## double perovskite Y₂NiRuO₆
r2SCAN+U results
single-crystal elastic constant C46: 0.1 GPa

## amorphous Al2O3 on monolayer MoS2
dielectric-dependent PBE0 results
remark: a learned potential made the glass; this method failed its lab check
computed band gap of the dielectric: 7.250 eV

## monoclinic Rb₃NpV₂Se₆ (C2/m)
r2SCAN+rVV10 results
density of states at the Fermi level with spin-orbit coupling: 0.57 per eV per atom

## trigonal Sm₂O₂S (01-11)/orthorhombic MoO₃ (100)
r2SCAN+rVV10 results
interface separation energy: 0.51 J/m2
shortest interatomic distance across the interface: 2.53 Å
interfacial dipole energy: -0.91 eV

## tetragonal Ta₅WCo₄ (P4/mmm)
r2SCAN+rVV10 results
remark: doubtful: a missing or small moment may come from starting with too little spin, or none
volume per atom: 14.4 A^3/atom

## chalcostibite copper antimony disulfide (Pnma)
r2SCAN+SOC results
remark: The undoped crystal's own electrons and holes change the coefficient by 10 μV/K or more up to 10¹⁹ per cm³ at 900 K, and the second set's often at heavier doping and lower temperature too. Those values, of which some even have their sign reversed, hang on the gap, and on giving electrons and holes the same relaxation time. r2SCAN usually makes a gap too narrow
conductivity-to-relaxation-time ratio (undoped, a direction, 600 K): 0.0014 ×10¹⁸ per Ω m s
conductivity-to-relaxation-time ratio (undoped, a direction, 900 K): 0.062 ×10¹⁸ per Ω m s
σbb/τ at zero doping and T = 600 K: 0.0021 ×10¹⁸ per Ω m s
σbb/τ at zero doping and T = 900 K: 0.096 ×10¹⁸ per Ω m s
intrinsic c-axis conductivity normalised by the relaxation time τ at 600 K: 0.00056 ×10¹⁸ per Ω m s
intrinsic c-axis conductivity normalised by the relaxation time τ at 900 K: 0.021 ×10¹⁸ per Ω m s

## rhombohedral Zr₃VF₁₅ (R-3c)
r2SCAN+U results
DOS effective mass md* of the conduction band: 13 m_0
effective conduction band density of states (300 K): 1.1e+21 cm^-3
CB1–CB2 separation within the CBM spin channel: 0.00 eV
E_CBM(opposite spin) − E_CBM: 1.11 eV
hole eff. mass: 48 m_0
density of states effective mass of holes: 22 m_0

## hexagonal Np₂Br₃Cl₃ (P-6)
HSE results
computed bandgap energy: 3.68 eV

## Lu2Mn2O7 (Fd-3m), at 300 K
r2SCAN+U results
lattice contribution to the thermal conductivity: 4.4 W/m·K
lattice thermal conductivity without isotope scattering: 4.4 W/m·K
lattice thermal conductivity at a grain size of 100 nm: 2.8 W/m·K
lattice thermal diffusivity (D_lat): 1.5 mm²/s
isochoric volumetric heat capacity: 2.88 MJ/(m³ K)
heat-capacity-weighted anharmonic linewidth-to-frequency ratio in percent: 2.9

## orthorhombic MgZn₄ (Cmcm)
r²SCAN results
volume per atom: 15.6 A^3/atom

## monoclinic Au₃Sn₆BiSb₂ (C2/m), +0.75% axial strain in the [001] direction
HISS results
near-Fermi-level density of states (DOS, window half-width ≈ 0.4 eV): 0.376 states/eV per atom
elastic strain energy: 0.261 meV atom⁻¹
σ_uniaxial (tensile > 0): 0.320 GPa

## hexagonal YMgNi (P-62m)
r²SCAN results
average Bader charge of Y: 1.46 e
average Bader charge of Mg: 1.29 e
average Bader charge of Ni: -2.75 e